Computed values

1. Sn2S3Se (C2/m, monoclinic), atomically thin sheet, thickness 1 layer: PET-MAD-S 1.6+D3(BJ) (machine-learned potential) cleavage energy 0.29 J/m2
2. Ta4GeSiC2 (P-6m2, hexagonal): r2SCAN meta-GGA interband ε2 (3 eV) 18, interband ε2 (5 eV) 11
3. Mg3PtGa3Si2 (P-62m, hexagonal): r2SCAN meta-GGA elastic constant (C11) 152 GPa, elastic constant (C12) 58.8 GPa, elastic constant (C13) 61.0 GPa, elastic constant (C33) 147 GPa, elastic constant (C44) 43.5 GPa
4. KIrAsO6 (P312, trigonal): r2SCAN meta-GGA Curie Weiss temperature -418 K
5. C-type scandium oxide, Zr-vacancy pair (ZrSc–VO): HSE06 hybrid DFT (remark: shallow levels aren't counted) highest stable charge 3 e, lowest stable charge -2 e
6. BaGeSiS4 (P21/m, monoclinic), Pm at the Ge position (PmGe): r²SCAN+rVV10 with HSE06 band edges (remark: 4f levels left out) transition level above valence band (+1/0) 2.66 eV, transition level below conduction band (+1/0) 0.74 eV
7. Fm-3m Ag(100) on I41/amd YPO4(100), fit 2: r²SCAN+rVV10 (remark: this method failed a lab check: work of separation) work of separation 0.665 J/m²
8. SmVO4 (I41/a), at 600 K: r2SCAN meta-GGA lattice thermal conductivity (a) 3.8 W/(m K), lattice thermal conductivity (b) 3.8 W/(m K), lattice thermal conductivity (c) 3.1 W/(m K)
9. SrCaMgGa (F-43m): r2SCAN meta-GGA shear modulus 19.3 GPa, Young's modulus 47.5 GPa, Poisson ratio 0.23, density 3.12 g/cm³, hydrostatic bulk modulus 29.5 GPa, universal anisotropy index 1.4
10. CsBaPS4 (Pnma, orthorhombic): r²SCAN+rVV10 computed least direct gap 2.69 eV
11. Sc5Ni2Cu (I4/mcm, tetragonal): r2SCAN meta-GGA states at the Fermi level 0.90 per eV per atom
12. Ca6Ni2In (Immm): r2SCAN meta-GGA electrons outside the atoms per formula unit 0.62
13. RbNaAgBi (P21/m, monoclinic): r²SCAN+rVV10 distance to the next valence band 0.03 eV
14. Hg2As3P (P212121): r2SCAN meta-GGA density 6.95 g/cm³, cohesive energy 2.11 eV/atom
15. AgMnSbO4F2 (P21/c, monoclinic): r²SCAN+U+rVV10 computed band gap 1.04 eV
16. RuSe2 (C2/m), sheet, 1 layer: rVV10 cleavage energy 0.50 J/m2
17. CaScCu2Ge2 (P-3m1), neutral Sc vacancy, 24-atom cell, from the pure elements: r2SCAN meta-GGA formation energy 3.03 eV
18. Nb4Ru (Fmmm): PET-OMat-S (machine-learned potential) lowest optical phonon at the zone centre (negative if imaginary) 74.36 cm⁻¹
19. barium thioaluminate (I422, tetragonal): DFT-LDA lowest optical phonon at the zone centre (negative if imaginary) 44.64 cm⁻¹
20. AuSnSe4 (C2/m): r²SCAN+rVV10 reflectance (450 nm) 50 %, reflectance (550 nm) 56 %, reflectance (633 nm) 59 %, reflectance (650 nm) 59 %
21. Er5Pt4 (Pnma): r2SCAN meta-GGA electrons per atom (filled shells, Er 5d) 2.0, band centre from the Fermi level (filled shells, Er 5d) -2.92 eV, electrons per atom (filled shells, Pt 5d) 9.0, band centre from the Fermi level (filled shells, Pt 5d) -3.77 eV
22. HgBeZn2S4 (R3m): HSE12 computed band gap 2.38 eV
23. scheelite-type dysprosium vanadate: r2SCAN meta-GGA field gradient Vzz (V) 5.07 ×10²¹ V/m², field gradient's asymmetry (V) 0.00, quadrupole coupling size (V) 6.38 MHz, highest NQR line (V) 1.37 MHz, field gradient Vzz (O) 3.09 ×10²¹ V/m², field gradient's asymmetry (O) 0.56
24. Mg5In6Al (Immm, orthorhombic): r²SCAN+rVV10 density of states within about 0.4 eV of the Fermi level 0.374 states/eV per atom
25. ZnCr2F12 (P-1, triclinic): r²SCAN+U+rVV10 quadrupole coupling size (Cr) 37.8 MHz, highest NQR line (Cr) 19.6 MHz
26. Sc4PdAgZn2 (R-3m, rhombohedral): r2SCAN meta-GGA (remark: metallic, and in good metals electrons carry most of the heat) bulk over shear modulus 2.24, longitudinal sound speed 5.04 km/s, transverse sound speed 2.67 km/s, mean sound speed 2.98 km/s, Debye temperature 334 K, minimum lattice thermal conductivity 0.82 W/(m K)
27. Sr2Pt6BP (R-3m): r2SCAN meta-GGA (remark: metallic, and in good metals electrons carry most of the heat) bulk over shear modulus 4.63, longitudinal sound speed 3.77 km/s, transverse sound speed 1.54 km/s, mean sound speed 1.75 km/s, Debye temperature 199 K, minimum lattice thermal conductivity 0.56 W/(m K)
28. Tl2HgGeCl6 (P-1, triclinic): r²SCAN+rVV10 mean Bader basin volume (Tl) 32.4 Å³, mean Bader basin volume (Hg) 19.3 Å³, mean Bader basin volume (Ge) 15.2 Å³, mean Bader basin volume (Cl) 28.9 Å³
29. MgZn3O4 (Pmn21, orthorhombic): r2SCAN meta-GGA rms displacement along one axis at 298 K (Mg) 0.083 Å, rms displacement along one axis at 298 K (Zn) 0.086 Å, rms displacement along one axis at 298 K (O) 0.084 Å
30. ScNiRuSn (F-43m, cubic): r2SCAN meta-GGA mean Bader charge (Sc) 1.51 e, mean Bader charge (Ni) -0.49 e, mean Bader charge (Ru) -1.15 e, mean Bader charge (Sn) 0.12 e
31. CoPd (Cmcm, orthorhombic), dilute Sn impurity: r2SCAN meta-GGA (remark: it replaces Co) heat of solution at saturation 1.58 eV, change of volume 9.1 Å³ per solute atom
32. SrZnAsF (P4/nmm, tetragonal): DFT (PBEsol) lowest optical phonon at the zone centre (negative if imaginary) 74.43 cm⁻¹, mean lattice thermal conductivity at 300 K 3.966 W/(m K), lattice thermal conductivity across the c axis at 300 K 4.508 W/(m K), lattice thermal conductivity along the c axis at 300 K 2.883 W/(m K), mean lattice thermal conductivity at 300 K with a single isotope of each element 3.988 W/(m K)